| formula | space group | theory | unscreened Drude plasma energy [eV] | smallest principal Drude plasma energy ħω_p [eV] | lowest-energy plasmon [eV] | solar absorptance at zero transmittance [%] | luminous transmittance T_lum for a 10 nm thin film [%] | hyperbolic window width [eV] |
|---|---|---|---|---|---|---|---|---|
| Pt₂RhSi (platinum rhodium silicide) | #12 | r2SCAN | 3.43 | 3.06 | 18.50 | 41 | 16 | 0.00 |